Calculated properties

With r²SCAN, we obtain for Ag2Mg2Y (space group No. 139) a CIELAB lightness L* of 84, an a* (CIELAB colour) of -1, a CIELAB b* of 3 and a C*_ab of 3. Calculations on Al2AuFe (space group No. 123) with r²SCAN yield a CIELAB lightness L* of 78, an a* (CIELAB colour) of 5, a CIELAB b* of 2 and a C*_ab of 5. With r²SCAN, we obtain for La6MgRu2 (space group No. 12) a CIELAB lightness L* of 80, an a* (CIELAB colour) of -1, a CIELAB b* of 1 and a C*_ab of 1. Calculations on IrRu5 (space group No. 189) with r²SCAN yield a CIELAB lightness L* of 87, an a* (CIELAB colour) of -2, a CIELAB b* of -2 and a C*_ab of 3. With r²SCAN, we obtain for CaGa2Pd2Y (space group No. 164) a CIELAB lightness L* of 82, an a* (CIELAB colour) of -2, a CIELAB b* of 13 and a C*_ab of 13. Calculations on CHf6Sn (space group No. 148) with r²SCAN yield a CIELAB lightness L* of 75, an a* (CIELAB colour) of 2, a CIELAB b* of 2 and a C*_ab of 3. With r²SCAN, we obtain for AuCuGaMg3Y3 (space group No. 174) a CIELAB lightness L* of 84, an a* (CIELAB colour) of -5, a CIELAB b* of 7 and a C*_ab of 9. Calculations on C2NS2Sc6 (space group No. 12) with r²SCAN yield a CIELAB lightness L* of 66, an a* (CIELAB colour) of -5, a CIELAB b* of 4 and a C*_ab of 6.